Simulation summary

## SrMgPd2Ge2 (P-3m1)
DFT-r2SCAN results
nearest-neighbour bond length d(Pd–Ge): 2.56 Å
nearest-neighbour bond length d(Mg–Pd): 2.75 Å
nearest-neighbour bond length d(Sr–Ge): 3.30 Å

## TiVCAs (P-6m2)
DFT-r2SCAN results
nearest-neighbour bond length d(V–C): 2.10 Å
nearest-neighbour bond length d(Ti–C): 2.14 Å
nearest-neighbour bond length d(V–As): 2.53 Å
nearest-neighbour bond length d(Ti–As): 2.61 Å

## Yb5Ir3 (P4/ncc)
DFT-r2SCAN results
nearest-neighbour bond length d(Yb–Ir): 2.81 Å

## Ti10Ge6C (P-31m)
DFT-r2SCAN results
nearest-neighbour bond length d(Ti–C): 2.18 Å
nearest-neighbour bond length d(Ti–Ge): 2.61 Å
d_NN(Ti–Ti): 2.61 Å

## Rh2CrGa (I4/mmm)
DFT-r2SCAN results
nearest-neighbour bond length d(Rh–Cr): 2.61 Å
nearest-neighbour bond length d(Rh–Ga): 2.61 Å

## NaTl3Mo2O8 (P-3m1)
DFT-r2SCAN results
nearest-neighbour bond length d(Mo–O): 1.77 Å
nearest-neighbour bond length d(Na–O): 2.45 Å
nearest-neighbour bond length d(Tl–O): 2.49 Å

## FeV3O8 (P-1)
r2SCAN+U results
nearest-neighbour bond length d(V–O): 1.66 Å
nearest-neighbour bond length d(Fe–O): 1.93 Å

## sodium hexachloromolybdate(III) (P-31c)
r2SCAN+U+rVV10 results
nearest-neighbour bond length d(Mo–Cl): 2.48 Å
nearest-neighbour bond length d(Na–Cl): 2.72 Å